DFT results

Within hybrid DFT (HSE06), rock-salt zinc(II) oxide [No. 225] (-1% [001] uniaxial strain) is found to have a lowest optical phonon at the zone centre (negative if imaginary) of 220.5 cm⁻¹. Within hybrid DFT (HSE06), the complex formed by a Hf-on-Al substitution and a C-on-Al substitution in alpha-aluminum oxide [No. 167] (remark: C_Al–Hf_Al(0) has rearranged away from the named sites) is found to have a binding energy (positive if they attract) (C_Al(-1) + Hf_Al(+1) → C_Al–Hf_Al(0)) of 1.98 eV. Within hybrid DFT (HSE06), SrTi(PO4)2 [C2/c] is found to have a calculated band gap of 4.54 eV. In the lab, SrTi(PO4)2 (phase not stated) shows an optical gap of 3.6 eV (UV absorption edge, UV-Vis absorption). NiSn4 [No. 139] (+2.4% (001) biaxial strain, out-of-plane dimension fixed) was studied in DFT (r2SCAN), where its density of states within about 0.2 eV of the Fermi level equals 0.493 states/eV per atom, its energy relative to the unstrained cell equals 13.42 meV/atom and its mean in-plane stress, positive in tension equals 3.487 GPa. Within BLYP, IrAs3 [Im-3] is found to have an elastic constant C33 of 216 GPa, an elastic constant C44 of 72.8 GPa and an elastic constant C66 of 72.8 GPa. Within r2SCAN+U and HSE06, GeMgNiO4 [No. 74] is found to have a highest polar longitudinal frequency of 797 cm-1. Within r2SCAN, for the best-conducting or the mean polarisation, Co8MnY3 [No. 166] (remark: above a zero of ε1 at 0.30 eV that is too damped to count) is found to have an energy of the lowest plasmon for the best-conducting or the mean polarisation of 14.14 eV. Within DFT (r2SCAN), GaPtZn [No. 131] is found to have a states at the Fermi level per eV per atom of its element (Pt 5d) of 0.22, a states at the Fermi level per eV per atom of its element (Zn 3d) of 0.011, a states at the Fermi level per eV per atom of its element (Ga 4s) of 0.073 and a states at the Fermi level per eV per atom of its element (Ga 4p) of 0.49.